{"formula": "Cu6Mn13Al5Te24", "sg": "C222", "xc": "r2SCAN+rVV10", "volume of the unit cell (96 atoms) [Å³]": 2772, "volume per atom [Å³]": 28.87}
{"formula": "Co3SbP4O16", "sg": "Pm, #6", "xc": "r2SCAN+U", "cell volume [Å³]": 275.5, "number of atoms in the cell": 24, "volume per atom [Å³]": 11.48}
{"formula": "In2GaZr", "sg": "I4/mmm, #139", "xc": "r2SCAN", "conventional cell volume [Å³]": 165.0, "number of formula units Z": 2}
{"formula": "CrB-type NbB", "xc": "HSEsol", "volume of the conventional unit cell [Å³]": 88.90, "number of atoms in the cell": 8}
{"formula": "Sb8Te5S7", "sg": "Pm, #6", "xc": "r2SCAN+D3(BJ)", "volume of the unit cell [Å³]": 581.9, "number of formula units Z": 1}
{"formula": "Zn6MoZr", "sg": "P4/mmm, #123", "xc": "BEEF-vdW", "volume of the conventional unit cell [Å³]": 130.0, "number of formula units Z": 1}
{"formula": "Cs2PdS2", "sg": "Immm", "xc": "SCAN", "unit cell volume (10 atoms) [Å³]": 291.3}
{"formula": "ThLi2Cl6", "sg": "P312, #149", "xc": "r2SCAN+rVV10", "unit cell volume [Å³]": 216.8, "number of formula units Z": 1}
{"formula": "Sr2Al3Ge", "sg": "P-6m2", "xc": "SevenNet-0 (machine-learned potential)", "volume of the conventional unit cell (6 atoms) [Å³]": 162.9}
{"formula": "Al5Cu2Co2Ag", "sg": "C2/m, #12", "xc": "MACE-MPA-0 (machine-learned potential)", "volume of the unit cell (20 atoms) [Å³]": 282.7}
{"formula": "Sc4TiO4", "sg": "I4/m", "xc": "r2SCAN", "unit cell volume (Z = 2) [Å³]": 214.2, "volume per atom [Å³]": 11.90}
{"formula": "ZnInNO", "sg": "Pmc21", "xc": "r2SCAN", "cell volume V [Å³]": 109.4, "number of atoms in the cell": 8}